First-principles data

compound; symmetry; method; remark; result
Nb6Ni16Ge7; Fm-3m; DFT (PBE); -; net moment per formula unit 0.00 μB
HO₄Sb₂; #1; r2SCAN meta-GGA; -; total spin moment 0.00 μB/formula unit
GeNi₂O₄; #227; r2SCAN meta-GGA; other calculations of this phase find no net moment; total magnetic moment 4.00 μB per formula unit
BiF₈Tl; #2; r²SCAN+rVV10; -; total magnetic moment per formula unit 0.00 μB
Co₅Ge₂Si₃; #123; r2SCAN meta-GGA; another spin order may be lower; magnetic moment per formula unit 3.85 μB
Sc6OsPd2; P-62m; DFT (PBE); -; magnetic moment per formula unit 0.00 μB
InV₇; #139; DFT (PBEsol); -; magnetic moment 0.00 μB/formula unit
Ca4HfN4; Cmcm; r2SCAN meta-GGA; -; net magnetic moment per formula unit 0.00 μB